Computed values

monoclinic Cu₂SeS₃ [P2₁]
functional: r2SCAN+rVV10
energy width ΔE of the transparent range above the lowest plasmon resonance: 0.00 eV
width of the photon-energy interval showing hyperbolic behaviour: 0.00 eV
chroma in the L*a*b* color space: 23
L* value: 51
CIE a*: -11
b* value: -20

monoclinic SrAg₆Al₄Ge₂O₁₂ [C2/m]
functional: r2SCAN
energy width ΔE of the transparent range above the lowest plasmon resonance: 1.56 eV
width of the photon-energy interval showing hyperbolic behaviour: 1.83 eV
chroma in the L*a*b* color space: 55
L* value: 56
CIE a*: 44
b* value: 33